1. Ca3Pd4 [R-3]: r2SCAN meta-GGA d$_{NN}$(Ca–Pd) 2.86 angstrom, nearest-neighbour spacing d(Pd–Pd) 2.88 angstrom
2. Co3NiRh4 [I4/mmm]: r2SCAN meta-GGA d$_{NN}$(Co–Rh) 2.58 angstrom, d$_{NN}$(Ni–Rh) 2.58 angstrom
3. NpAgTl$_{2}$Cl$_{8}$ [P2/m, monoclinic]: r2SCAN+rVV10 d$_{NN}$(Ag–Cl) 2.40 angstrom, d$_{NN}$(Np–Cl) 2.60 angstrom, d$_{NN}$(Tl–Cl) 3.03 angstrom
4. Gd$_{2}$CBr [P6$_{3}$/mmc, hexagonal]: r2SCAN meta-GGA d$_{NN}$(Gd–C) 2.51 angstrom, d$_{NN}$(Gd–Br) 3.14 angstrom
5. Sr6Co4O13 [C2/m]: r2SCAN+U d$_{NN}$(Co–O) 1.85 angstrom, d$_{NN}$(Sr–O) 2.43 angstrom
6. Ra2PtScO6 [Fm-3m]: r2SCAN meta-GGA d$_{NN}$(Pt–O) 2.01 angstrom, d$_{NN}$(Sc–O) 2.12 angstrom, d$_{NN}$(Ra–O) 2.92 angstrom
7. AlGaCu$_{2}$Sr [P4/nmm, tetragonal]: r2SCAN meta-GGA d$_{NN}$(Cu–Al) 2.46 angstrom, d$_{NN}$(Cu–Ga) 2.53 angstrom, d$_{NN}$(Sr–Cu) 3.29 angstrom
8. AlCoFe$_{2}$C [P4/mmm, tetragonal]: r2SCAN meta-GGA d$_{NN}$(Co–C) 1.89 angstrom, d$_{NN}$(Fe–C) 1.89 angstrom, d$_{NN}$(Fe–Al) 2.67 angstrom